DFT results

Na2Mg5Sn3 (I4/mmm) | MACE-MPA-0 (machine-learned potential) | volume of the unit cell (Z = 2) 523.8 Å³ | volume per atom 26.19 Å³
ZnAl2SnAs4 (#121) | DFT (LDA) | unit-cell volume 376.4 Å³ | number of atoms in the cell 16
Ga2AlTe4 (I-42m) | PET-OMAD-S (machine-learned potential) | conventional cell volume 435.5 Å³ | number of formula units Z 2
Nb4Mo3Ir2 (#164) | DFT-PBEsol | unit cell volume (9 atoms) 143.6 Å³ | volume per atom 15.96 Å³
O3-NaTiO2 | DFT-PBEsol | unit cell volume (hexagonal axes, 12 atoms) 124.5 Å³ | volume per atom 10.38 Å³
PdPtS2 (#10) | DFT-PBE | unit cell volume (8 atoms) 153.4 Å³
YAg2Ga2 (#139) | rev-vdW-DF2 | cell volume V (Z = 2) 198.5 Å³ | volume per atom 19.85 Å³
paraelectric cesium dihydrogen phosphate | vdW-DF-cx | volume of the unit cell 230.1 Å³ | number of atoms in the cell 16
VCuSi2 (#139) | DFT-r2SCAN | unit cell volume 205.4 Å³ | number of formula units Z 4
HgSb2F12 (#148) | r2SCAN+rVV10 | volume of the conventional unit cell (hexagonal axes) 627.3 Å³ | number of formula units Z 3
Sc3Pd2Cu (#164) | MACE-MPA-0 (machine-learned potential) | cell volume V (Z = 2) 215.3 Å³
Si5C3Ge2 (#119) | WC | unit-cell volume (20 atoms) 282.1 Å³
Tl3Ag5Se4 (#6) | DFT-PBE | volume of the conventional unit cell (Z = 1) 310.1 Å³ | volume per atom 25.84 Å³
SmHfF7 (P21) | r2SCAN+rVV10 | cell volume 281.0 Å³ | number of formula units Z 2
InAlPSb (#156) | DFT-PBEsol | cell volume V 108.8 Å³ | number of atoms in the cell 4
MgAg2SnSe4 (#121) | vdW-DF2 | volume of the unit cell 488.5 Å³ | number of atoms in the cell 16
AgPt (#129) | DFT-r2SCAN | unit cell volume (4 atoms) 64.66 Å³
CdSnAsP (#24) | DFT-r2SCAN | unit cell volume (16 atoms) 430.1 Å³ | volume per atom 26.88 Å³
Hg2CdZnTe4 (#111) | r2SCAN+rVV10 | conventional cell volume 263.3 Å³ | number of formula units Z 1 | volume per atom 32.91 Å³
Mn2F5 (#15) | r2SCAN+U | conventional cell volume 364.8 Å³ | number of atoms in the cell 28
Li3LuO3 (P21/m) | HSEsol | conventional cell volume 137.3 Å³ | number of formula units Z 2
HfSeH2 (#160) | DFT-PBEsol | cell volume V (hexagonal axes) 139.4 Å³ | number of atoms in the cell 12
Sc2NiGa3 (#156) | vdW-DF2 | cell volume 111.8 Å³ | number of formula units Z 1 | volume per atom 18.64 Å³
ScIn3GaN5 (R3m) | HISS | conventional cell volume (hexagonal axes, 30 atoms) 424.6 Å³ | volume per atom 14.15 Å³